DFT results

AgCo (R-3m, rhombohedral) (at 6 GPa) was studied in PBEsol+DMFT, where its γel equals 72.92 mJ/(mol K²).
Within r²SCAN+U, CoCuNaO4 (P2/m, monoclinic) is found to have a density of states at the Fermi energy of 0.41 per eV per atom, an unrenormalized Sommerfeld coefficient γ0 of 6.79 mJ/(mol K²) and a mass density of 4.62 g cm⁻³.
BiSc2S (R3m, rhombohedral) was studied in r2SCAN, where its E_hull equals 132 meV atom⁻¹, its cohesive energy equals 4.68 eV atom⁻¹, its density of states at the Fermi energy equals 0.74 per eV per atom, its unrenormalized Sommerfeld coefficient γ0 equals 7.00 mJ/(mol K²), its mass density equals 6.30 g cm⁻³ and its formation enthalpy with spin-orbit coupling equals -1.346 eV atom⁻¹.
Within r²SCAN+rVV10, melt-quenched amorphous gallium-germanium-tellurium (30 at.% Ga, 38 at.% Ge and 32 at.% Te) (remark: a learned potential made the glass) is found to have a phonon entropy Sph (T = 300 K) of 4.81 k_B per atom and a zero-point vibrational energy of 26.1 meV atom⁻¹.
Within PBEsol+DMFT, Zr8Rh2FeNi (P422) (1 + 1 superlattice) is found to have a γel of 34.80 mJ/(mol K²).
CuAg2Au5 (I4/mmm) was studied in r2SCAN, where its E_hull equals 18 meV atom⁻¹, its cohesive energy equals 3.39 eV atom⁻¹, its density of states at the Fermi energy equals 0.26 per eV per atom, its unrenormalized Sommerfeld coefficient γ0 equals 4.88 mJ/(mol K²), its mass density equals 15.66 g cm⁻³ and its formation enthalpy with spin-orbit coupling equals -0.051 eV atom⁻¹.
SrPd3P (Cm) was studied in r2SCAN, where its E_hull equals 11 meV atom⁻¹, its cohesive energy equals 4.35 eV atom⁻¹, its density of states at the Fermi energy equals 0.28 per eV per atom, its unrenormalized Sommerfeld coefficient γ0 equals 3.35 mJ/(mol K²) and its mass density equals 7.68 g cm⁻³.
V6Mo5Sb (Immm) was studied in r2SCAN, where its E_hull equals 48 meV atom⁻¹, its cohesive energy equals 5.03 eV atom⁻¹, its density of states at the Fermi energy equals 0.60 per eV per atom, its unrenormalized Sommerfeld coefficient γ0 equals 17.0 mJ/(mol K²), its mass density equals 8.54 g cm⁻³ and its formation enthalpy with spin-orbit coupling equals -0.133 eV atom⁻¹.
Within PBEsol+DMFT, RhTi3 (Cmcm, orthorhombic) is found to have a γel of 10.952 mJ/(mol K²).
Within r²SCAN, quasi-harmonic to first order, at constant pressure, with the electrons' part, if any, Y2GeP (Cmcm) is found to have a r2SCAN isobaric heat capacity at 300 K of 95.6 J/(mol K).
TiC (P63/mmc, hexagonal) was studied in PBEsol+DMFT, where its γel equals 1.502 mJ/(mol K²). Experiment gives TiC (B1 (NaCl type), Fm-3m) a Sommerfeld coefficient of 0.51 mJ/(mol K²).
Fe6CN (R-3) was studied in r2SCAN, where its E_hull equals 150 meV atom⁻¹, its cohesive energy equals 4.96 eV atom⁻¹, its density of states at the Fermi energy equals 0.68 per eV per atom, its unrenormalized Sommerfeld coefficient γ0 equals 12.80 mJ/(mol K²) and its mass density equals 7.34 g cm⁻³.
Within r2SCAN, Ca5Sn3 (I4/mcm) is found to have an E_hull of 40 meV atom⁻¹, a cohesive energy of 3.25 eV atom⁻¹, a density of states at the Fermi energy of 0.74 per eV per atom, an unrenormalized Sommerfeld coefficient γ0 of 14.00 mJ/(mol K²), a mass density of 3.76 g cm⁻³ and a formation enthalpy with spin-orbit coupling of -0.725 eV atom⁻¹.
Within r2SCAN, VPa3Ba4O12 (Im-3m, cubic) is found to have an E_hull of 77 meV atom⁻¹, a cohesive energy of 6.69 eV atom⁻¹, a density of states at the Fermi energy of 0.65 per eV per atom, an unrenormalized Sommerfeld coefficient γ0 of 30.6 mJ/(mol K²), a mass density of 7.39 g cm⁻³ and a formation enthalpy with spin-orbit coupling of -3.400 eV atom⁻¹.
Within r²SCAN+rVV10, PdSbSe3 (P21/m, monoclinic) is found to have an E_hull of 71 meV atom⁻¹, a cohesive energy of 3.32 eV atom⁻¹, a density of states at the Fermi energy of 0.70 per eV per atom, an unrenormalized Sommerfeld coefficient γ0 of 8.25 mJ/(mol K²), a mass density of 6.67 g cm⁻³ and a formation enthalpy with spin-orbit coupling of -0.249 eV atom⁻¹.
Within PBEsol+DMFT, Al4Ti2Y (I4/mmm, tetragonal) is found to have a γel of 20.489 mJ/(mol K²).